Simulation summary

[r2SCAN+U] Mn2VO6 (P-42_1m, tetragonal): unit cell volume = 170.5 Å³, number of formula units Z = 2
[DFT (r2SCAN)] AlHfZn (I4mm, tetragonal): unit cell volume = 101.5 Å³, number of atoms in the cell = 6, volume per atom = 16.91 Å³
[DFT (r2SCAN)] NaCuClI (P3m1, trigonal): unit cell volume (Z = 1) = 114.9 Å³
[r2SCAN+U] CrWO3F3 (P1, triclinic): unit cell volume = 104.3 Å³, number of formula units Z = 1, volume per atom = 13.04 Å³
[DFT-PBEsol] CrF3 (R-3c): unit cell volume (hexagonal axes, 24 atoms) = 275.9 Å³
[r2SCAN+U] Fe2V4O13 (P2_1/c, monoclinic): unit cell volume (76 atoms) = 1126 Å³
[DFT-PBEsol] cubic perovskite LaAlO3: unit cell volume (5 atoms) = 53.76 Å³, volume per atom = 10.75 Å³
[hybrid DFT (HSE06)] TiTa2W (Immm, orthorhombic): unit cell volume (Z = 2) = 137.4 Å³, volume per atom = 17.18 Å³
[DFT (r2SCAN)] TaRh2Pd (I4/mmm, tetragonal): unit cell volume = 118.2 Å³, number of atoms in the cell = 8
[hybrid DFT (HSE06)] MoPd3 (I4/mmm, tetragonal): unit cell volume (8 atoms) = 117.0 Å³
[r2SCAN+D4] SrLa2AlN (P4/mmm, tetragonal): unit cell volume = 134.6 Å³, number of formula units Z = 1, volume per atom = 26.93 Å³
[MACE-MPA-0 (machine-learned potential)] zircon-type ScVO4 (I41/amd): unit cell volume (24 atoms) = 294.1 Å³
[DFT (r2SCAN)] NaZn3ScS5 (P-3m1): unit cell volume = 397.0 Å³, number of formula units Z = 2
[DFT (r2SCAN)] Al4HfTiO10 (Amm2, orthorhombic): unit cell volume = 337.9 Å³, number of formula units Z = 2
[r2SCAN+U] CoPdZrO6 (P21/c): unit cell volume = 365.8 Å³, number of atoms in the cell = 36, volume per atom = 10.16 Å³
[PW91] MgZn3O4 (Pm-3m, cubic): unit cell volume = 79.68 Å³, number of formula units Z = 1, volume per atom = 9.960 Å³